Computed values

| Crystal | Space group | Case | Theory | Remark | Theoretical bandgap energy [eV] | observed |
|---|---|---|---|---|---|---|
| Ga$_{0.969}$B$_{0.031}$P | F$\bar{4}$3m, cubic | random solid solution | HSE06 hybrid DFT | - | 2.2 | - |
| niobium monoselenide | P6$_3$/mmc, hexagonal | on the lattice of NbS | HSE06 hybrid DFT | - | 0.0 | - |
| ScNaSnS4 | Imma | on the lattice of ScAgSnS4 | HISS | - | 2.1 | - |
| PrCOB | Cm, monoclinic | - | HSE06+D3 | 4f levels left out | 6.2 | - |
| V$_2$O$_3$F$_3$ | C2, monoclinic | - | HSE06 hybrid DFT | - | 2.8 | - |
| HgMg$_5$Se$_4$Te$_2$ | P3m1, trigonal | - | WC | - | 0.8 | - |
| ScSiO$_3$ | P$\bar{3}$1m, trigonal | - | r2SCAN meta-GGA | - | 2.8 | - |
| Sc$_3$Ru$_2$Ir | P4/mmm, tetragonal | - | r2SCAN meta-GGA | - | 0.0 | - |
| Pd$_2$GeS$_6$ | C2/m, monoclinic | - | HSE06+D3(BJ) | - | 1.0 | - |
| CsKHg$_2$SbAs | P3m1, trigonal | - | HSE06 hybrid DFT | - | 0.0 | - |
| NaTiSnCl$_6$ | C2/c, monoclinic | - | HSE06 hybrid DFT | - | 2.5 | - |
| SiGe | Imm2, orthorhombic | at 2 GPa | HSE06 hybrid DFT | - | 0.6 | Si0.5Ge0.5 (alloy, amorphous): optical gap 1.43 eV (film, hydrogenated a-Si,Ge:H, about 50 at.% Ge, magnetron sputtered, Tauc plot) |
| Cu$_3$Be$_8$Si | P3m1, trigonal | - | r2SCAN meta-GGA | - | 0.0 | - |
| C$_{11}$H$_{10}$N$_2$O | Cc, monoclinic | - | r²SCAN+rVV10 | - | 3.7 | - |
| Co$_2$Pt | Pnma, orthorhombic | - | SOGGA | - | 0.0 | - |
| CaV$_4$O$_{11}$ | C2/m, monoclinic | - | r2SCAN meta-GGA | - | 2.5 | - |